Simulation summary

cubic BaCaAgBi (F4̄3m) | MACE-MPA-0 (machine-learned potential) | cell volume V (16 atoms): 539.1 Å³
monoclinic TaSbO₄ (C2/c) | r2SCANh | unit cell volume: 315.8 Å³ | number of formula units Z: 4
Er2Ni12As7 (P-6) | r²SCAN | cell volume V (21 atoms): 281.8 Å³
tetragonal MgCdSTe (P4/mmm) | HSE | unit cell volume (4 atoms): 93.82 Å³